We ran DFT-LDA on NaAlSe2 in #164 and found that its lowest optical phonon frequency at Γ (imaginary shown as negative) is 126.2 cm⁻¹, its orientationally averaged electronic relative permittivity ε_r,∞ is 6.632, its directionally averaged long-wavelength refractive index is 2.575 and its birefringence (n_e − n_o) is -0.320.

When Ga22O5Se23 in #8 (gap: HSE06) is calculated with r²SCAN with the gap of HSE06, with independent particles, the absorber thickness for OD = 3 at λ = 193 nm is 50 nm, the Re(ñ) of the film at 193 nm is 2.07 and the k (film, λ = 193 nm) is 2.11.

We ran r2SCAN meta-GGA on Nb5Cr in #65 (at a pressure of 20 GPa) and found that its cell parameter a is 4.533 angstrom, its b-axis lattice constant is 13.02 angstrom, its unit-cell parameter c is 3.141 angstrom, its mass density is 9.253 g/cm³, its mean distance to the closest neighbouring atom is 2.624 angstrom and its shortest Cr–X distance (X in the first shell) is 2.584 angstrom.

When the Hf6N5 (001) surface in #12 (outermost layer 2 N, subsurface 3 Hf and, on the other side, outermost layer 3 Hf, subsurface 3 N) is calculated with r2SCAN meta-GGA, the γ_avg is 2.50 J m⁻² and the directionally averaged mean tensile surface stress f is 0.0 N/m.

We ran GW (G0W0@r²SCAN) on Y4C3 in #220 and found that its computed bandgap energy is 1.07 eV.

We ran DFT (PBEsol) on Ca2LaY in #99 and found that its near-Fermi-level density of states (DOS, window half-width ≈ 0.2 eV) is 1.343 states/eV per atom, its avg. Fermi velocity v_F is 1.930 10⁵ m/s, its isotropic shear modulus μ (Hill approximation) is 13.66 GPa, its polycrystalline Young's modulus (Hill) is 34.63 GPa, its elastic stiffness coefficient c11 is 48.52 GPa and its elastic stiffness coefficient c12 is 5.27 GPa.

We ran r²SCAN+rVV10 on In4Sn3O12(001) covered by AlB2-type yttrium disilicide (11-20) (remark: this method failed a lab check: work of separation) and found that its separation work is 1.99 J m⁻².

When K7NbAs4 in #31 is calculated with r²SCAN+D3(BJ)-ATM (remark: doubtful: it includes the strain energy of another functional's geometry), the E_form is -0.64 eV per atom.

When ordered Rb0.6Na0.4I in #71 is calculated with r²SCAN+rVV10, the mean atomic volume is 40.2 Å³/atom.

When LiTlCdSe3 in #8 is calculated with r²SCAN+rVV10, the mass density is 5.69 g/cm³, the energy relative to competing phases is 5 meV atom⁻¹ and the cohesive energy E_c is 2.95 eV per atom.

When 3R-Lu2CCl2 is calculated with MS1, the computed lowest direct bandgap is 1.265 eV.

We ran MACE-MPA-0+D3(BJ) (machine-learned potential) on Bi3SbTe4S2 in #6 and found that its incompressibility is 34 GPa.

When Sr2Nb2O7 in #63 is calculated with r2SCAN meta-GGA, the E_form is -3.20 eV per atom.

When LiFe(HPO3)2 in I-42d is calculated with r²SCAN+U, the computed bandgap energy is 3.01 eV.

We ran r2SCAN meta-GGA on Pu2C3 in #220 and found that its total magnetic moment per atom is 0.00 μB per atom.

When Ba5Sn2Te2 in #64 is calculated with r²SCAN+SOC, the r²SCAN bandgap including SOC is 0.60 eV.

When Zr4CN in #74 is calculated with r2SCAN meta-GGA, the Zr 4d PDOS per atom integrated over occupied states is 2.8, the mean energy of the filled zirconium 4d states measured from the Fermi level is -2.41 eV, the C 2p PDOS per atom integrated over occupied states is 3.3, the mean energy of the filled carbon 2p states measured from the Fermi level is -3.69 eV, the N 2p PDOS per atom integrated over occupied states is 4.0 and the mean energy of the filled nitrogen 2p states measured from the Fermi level is -5.26 eV.

When BeCN2 in #119 ([001] axis strained uniaxially by +1%) is calculated with HSE06+BSE, the binding energy E_b of the lowest-energy direct exciton is 1.197 eV and the real part of the complex refractive index at 589 nm with excitonic effects is 2.033.

We ran r2SCAN meta-GGA on KNi2S2 in I4/mmm and found that its Re ε_r at 633 nm wavelength is 4.1 and its imaginary permittivity ε″ at 633 nm is 5.3.

We ran r2SCAN meta-GGA on IrInSn3 in Pmma and found that its absorption cross section per unit volume of a small sphere in water from 400 to 700 nm is 14 μm²/μm³ and its absorption cross section per unit volume of a small sphere in water from 700 to 1350 nm is 6.0 μm²/μm³.

We ran r2SCAN meta-GGA on Sc4Pt2PdCu in #166 and found that its computed bandgap energy is 0.00 eV.

We ran CHGNet 0.3.0 (machine-learned potential) on ordered Mg0.4Cd0.6S in #119 (at the lattice parameters of Mg2Cd3Se5) and found that its elastic stiffness coefficient c44 is 15.85 GPa, its VRH Poisson's ratio is 0.316, its longitudinal wave velocity of the polycrystalline aggregate is 3.905 km/s, its polycrystalline shear wave velocity is 2.025 km/s and its Debye temperature from elastic constants is 219.6 K.

We ran r²SCAN+SOC on CaYCuTe3 in P21/m (remark: The undoped crystal's own electrons and holes change the coefficient by 10 μV/K or more up to 10¹⁸ per cm³ at 600 K and up to 10¹⁹ at 900 K, and the second set's often at heavier doping and lower temperature too. Those values, of which some even have their sign reversed, hang on the gap, and on giving electrons and holes the same relaxation time. r2SCAN usually makes a gap too narrow. HSE06 gives these bands a gap of 0.92 eV) and found that its thermoelectric power of the undoped crystal at room temperature is -167 μV/K, its thermoelectric power of the undoped crystal at 600 K is -123 μV/K and its thermoelectric power of the undoped crystal at 900 K is -106 μV/K.

When Sr2CaAg2Al7 in #166 is calculated with r2SCAN meta-GGA, the wavelength at the reflectance minimum is 400 nm and the reflectance R(λ_dip) is 54 %.